First-principles data

ScPt5Si (space group P4/mmm) was studied in r2SCAN, where its stiffness coefficient c11 equals 325 GPa, its stiffness coefficient c12 equals 198 GPa, its stiffness coefficient c13 equals 154 GPa, its stiffness coefficient c33 equals 343 GPa, its stiffness coefficient c44 equals 86.0 GPa and its stiffness coefficient c66 equals 142 GPa.
Within r2SCAN with HSE06 band edges, O vacancy in La2W2O9 (space group P-1) (site 2i at 0.18 0.53 0.9) (remark: further charges may be stable) is found to have a (2+/1+) charge transition level above the VBM of 3.46 eV and a (2+/1+) charge transition level below the CBM of 1.02 eV.
Within PBEsol, BrCsF2Sn (space group Cm) ([010] axis strained uniaxially by +0.75%) is found to have a lattice parameter along the a axis of 7.013 Å, a b of 7.186 Å, a c lattice constant of 6.014 Å, a density of 4.107 g/cm^3, an average nearest-neighbor distance ⟨dNN⟩ of 2.408 Å and a shortest Sn nearest-neighbour distance of 2.060 Å.
P3YZn3 (space group P63/mmc) was studied in r2SCAN, where its enthalpy of formation equals -0.75 eV/atom.
CN7Ta8 (space group Fm-3m) was studied in r2SCAN, for the best-conducting or the mean polarisation (remark: above a zero of ε1 at 4.39 eV that is too damped to count), where its energy of the first plasmon for the polarisation of highest conductivity or averaged over polarisations equals 19.91 eV.
HfTiNi2Si2 (space group R3m) was studied in r2SCAN, where its electron effective mass m* equals 0.78 m_e.
AlCu4Mg (space group F-43m) was studied in PET-OMat-S (machine-learned potential), where its B0 equals 110 GPa.
Cu2As2O7 (space group C2/c) was studied in r2SCAN, where its ΔE to next VB (same spin) equals 0.00 eV.
ScCu4Cd (space group F-43m) was studied in r2SCAN, where its lattice parameter along the a axis equals 6.992 Å, its density equals 7.997 g/cm^3, its average nearest-neighbor distance ⟨dNN⟩ equals 2.611 Å, its shortest Cu nearest-neighbour distance equals 2.467 Å and its longest Cu–X distance (X = first-shell neighbor) equals 2.477 Å.
Within PBE0, a Sn-for-Hf substitution neighboring a C-for-O substitution (Sn_Hf–C_O) in monoclinic hafnium oxide (remark: some electrons of C_O–Sn_Hf(-4) may be the host's own) is found to have a (2−/4−) charge transition level above the VBM of 5.97 eV.
Within r2SCAN, an Au-for-Rh substitution (Au_Rh) in IrNi2Rh (space group I-4m2) (1 out of 9) is found to have a lattice parameter along the a axis of 3.633 Å, a c lattice constant of 7.488 Å, an average bond length at the dopant site (12 nearest neighbors) of 2.633 Å and a ΔV_atom/V_atom of 0.864 %.
the In0.5Ga0.5As0.25P0.75/Ge interface grown on GaAs(110) was studied in HSE06+SOC, where its VBO (In0.5Ga0.5As0.25P0.75 relative to Ge) equals -0.801 eV, its calculated bandgap of In0.5Ga0.5As0.25P0.75 equals 1.648 eV and its calculated bandgap of Ge equals 0.711 eV.
Sc2InYN4 (space group R-3m) was studied in PET-OMat-S+D3(BJ) (machine-learned potential), where its wavenumber of the lowest-lying optical phonon at the Brillouin zone centre (negative if imaginary) equals 98.15 cm^-1.
Within HSE06, an Al-for-Sn substitution (Al_Sn) in H12K2N6Sn (space group R-3) is found to have a (1+/1−) charge transition level above the VBM of 2.08 eV and a (1+/1−) charge transition level below the CBM of 1.75 eV.
TiFeRhGa (space group F-43m) was studied in r2SCAN, where its plasma frequency equals 0.49 eV, its RMS Fermi velocity equals 1.95 ×10⁵ m/s and its ρλ equals 485 ×10⁻¹⁶ Ω m².
Within r2SCAN+rVV10, AlCsH8N4 (space group P4/n) (remark: without LO-TO splitting) is found to have a maximum zone-center phonon frequency (no LO-TO splitting) of 3561 cm^-1.
GaNbPtRu (space group I-4m2) was studied in r2SCAN, where its DOS(EF) equals 0.17 per eV per atom.
Within r2SCAN+U, CaNi3O14P4 (space group P21/c) is found to have a one-dimensional r.m.s. amplitude of vibration of calcium atoms at 0 K of 0.053 Å, a one-dimensional r.m.s. amplitude of vibration of nickel atoms at 0 K of 0.040 Å, a one-dimensional r.m.s. amplitude of vibration of phosphorus atoms at 0 K of 0.039 Å and a one-dimensional r.m.s. amplitude of vibration of oxygen atoms at 0 K of 0.056 Å.
amorphous Si0.5C0.5:H (8 at.% H, 2.660 g/cc) was studied in r2SCAN+rVV10 (remark: a learned potential made the glass), where its isochoric specific heat capacity from harmonic phonons at 500 K equals 1.05 J/g·K and its isochoric specific heat capacity from harmonic phonons at 600 K equals 1.12 J/g·K.
ClHSc (space group R-3m) was studied in HSE06+SOC, where its intrinsic Saa(300 K) equals -29 uV/K, its intrinsic Saa(600 K) equals -33 uV/K and its intrinsic Saa(900 K) equals -32 uV/K.
Within r2SCAN, CuF6Pd (space group P-1) is found to have a logarithmic derivative of the magnetic moment with respect to volume of -0.18 and a B of 40.4 GPa.
Within r2SCAN+rVV10 with HSE06 band edges, Bi2Te2S on SnSe2 (remark: this method failed a lab check: barrier for holes) is found to have a VBO (SnSe2 relative to Bi2Te2S) of -0.782 eV.
K2CuCr2O8·2H2O (space group P-1) was studied in r2SCAN+U, where its ΔE_hull equals 0.0 meV atom⁻¹ and its density equals 2.95 g/cm^3.
Ge13Os4Y3 (space group Pm-3n) was studied in r2SCAN, where its DOS(EF) equals 0.32 per eV per atom.
Within HSE06, S on O's site in Ca2(Se2O5)(SeO3) (space group P-1) (site 2i at 0.25 0.07 0.96) is found to have a (4+/2+) charge transition level above the VBM of 1.06 eV, a (4+/2+) charge transition level below the CBM of 3.86 eV, a (2+/0) charge transition level above the VBM of 1.48 eV and a (2+/0) charge transition level below the CBM of 3.44 eV.
KO3PbRb (space group C2/c) was studied in r2SCAN shifted to the HSE06 gap, where its direct optical absorption onset E_onset at 1 μm⁻¹ equals 3.01 eV, its calculated absorption onset relative to the band gap equals 0.11 eV, its direct optical absorption onset E_onset at 10 μm⁻¹ equals 3.68 eV, its coefficient of direct absorption for 589 nm light equals 0.00 per μm and its ideal solar cell efficiency for a 0.5 μm thick absorber with direct absorption only equals 4.5 %.
Cl2TeTl4 (space group I-42d) was studied in r2SCAN+rVV10 shifted to the HSE06 gap, where its calculated absorption onset relative to the band gap equals 0.31 eV, its direct optical absorption onset E_onset at 10 μm⁻¹ equals 2.61 eV, its coefficient of direct absorption for 589 nm light equals 3.5 per μm and its ideal solar cell efficiency for a 0.5 μm thick absorber with direct absorption only equals 21.7 %.
Within r2SCAN, NpO6PaV (space group P-31c) is found to have a ΔE_hull of 117 meV atom⁻¹, a cohesive energy of 6.97 eV/atom, a density of 8.30 g/cm^3 and a formation energy with SOC of -3.375 eV/atom.
Within r2SCAN+rVV10, Cs2Np3PbS8 (space group R3m) is found to have a principal EFG component Vzz at the Pb site of -6.70 ×10²¹ V/m² and a ηQ(Pb) of 0.02.
Within r2SCAN+rVV10, AsSSn3Te (space group P21/m) is found to have a principal EFG component Vzz at the S site of 2.18 ×10²¹ V/m², a ηQ(S) of 0.10, a S quadrupolar coupling magnitude of 3.66 MHz and a position of the highest-frequency peak in the sulfur NQR spectrum of 1.83 MHz.
Te on As's site in Ge2SiAs3 (space group C2/m) (site 4i at 0.34 0 0.95, in the growth that favours it most) was studied in r2SCAN+rVV10 with HSE06 band edges (remark: further charges may be stable), where its defect formation energy ΔHD,q (q = +1, EF = EV) equals 0.24 eV, its defect formation energy ΔHD,q (q = -1, EF = EV) equals 2.35 eV and its defect formation energy ΔHD,q (q = -2, EF = EV) equals 4.08 eV.
Ba2CuO6U (space group I4/mmm) was studied in r2SCAN, where its magnetization M equals 0.00 μ_B/atom.